{"compound": "Sm3IrO7", "space_group": "Pm, No. 6", "system": "193Ir nuclear gamma resonance (NGR) spectrum", "method": "DFT-r2SCAN", "Ir IS vs. Ir metal [mm/s]": -0.05}
{"compound": "Sc4IrZnGa2", "space_group": "R-3m, No. 166", "system": "193Ir nuclear gamma resonance (NGR) spectrum", "method": "DFT-r2SCAN", "Ir IS vs. Ir metal [mm/s]": 1.73}
{"compound": "Ca3Ir4Ga4", "space_group": "I-43m, No. 217", "system": "193Ir nuclear gamma resonance (NGR) spectrum", "method": "DFT-r2SCAN", "Ir IS vs. Ir metal [mm/s]": 0.06}
{"compound": "CoIr2Ge4", "space_group": "C2/m, No. 12", "system": "193Ir nuclear gamma resonance (NGR) spectrum", "method": "DFT-r2SCAN", "Ir IS vs. Ir metal [mm/s]": -0.14}